Simulation summary

formula, space group, case, method, remark, result
Hf4ZnO2S, P-6m2, -, PBEsol, -, DOS within ~0.2 eV of EF 0.696 states/eV per atom; G_VRH 57.45 GPa; Young's modulus (Voigt–Reuss–Hill average) 154.6 GPa; c11 253.6 GPa; c12 95.99 GPa; c13 146.9 GPa
Ti2O3, Cm, -, r²SCAN+U, -, computed direct band gap 1.03 eV
KIrS2, R-3m, -, r2SCAN, -, conduction-band effective mass parallel to the ab plane 0.37 m_e; electron m* (∥ c) 0.78 m_e
C7H6BrNO, P2_12_12_1, -, r²SCAN+rVV10, -, volume per atom 10.6 Å^3/atom
SrLa2Mg3, P4/mmm, -, r2SCAN, -, volume per atom 33.3 Å^3/atom
Cr2CoNi3, P2/c, -, r2SCAN, -, Fermi-level density of states 0.98 per eV per atom
La3Ni2Au2, C2/m, -, r2SCAN, -, total DOS at the Fermi energy calculated with SOC 0.70 per eV per atom
Fe4Pt2Pd2Ni, -, "slab model of the (100) surface, ~11 Å thick, indexed on the ordered crystal's axes", PBEsol, -, vacuum work function 4.58 eV
Ca3Pd2, R-3, "(11-26)-oriented surface, terminated by Ca (out of Ca3Pd) over Ca2Pd (out of Ca3Pd) and Ca3Pd4", r2SCAN, -, "surface relaxation Δz of the outer Ca atoms (relative to the slab center, outward positive) -0.21 Å"
Sn substituting for Si at the WSi2(110)/Si(001) interface, -, 1.12 x 10^14 cm^-2, r2SCAN, an idealized interface; this method failed its lab check, n-type Schottky barrier ΦBn 0.55 eV; hole Schottky barrier height 0.23 eV
Sc4Pd2PtZn, R-3m, -, r2SCAN, -, G 35.1 GPa; tensile modulus 95.7 GPa; ν 0.36; density 7.54 g cm⁻³; inverse volume compressibility 116 GPa; universal elastic anisotropy index 0.55
C12H8CuN4O2, P21, -, r²SCAN+rVV10, -, second-order elastic constant C46 -0.9 GPa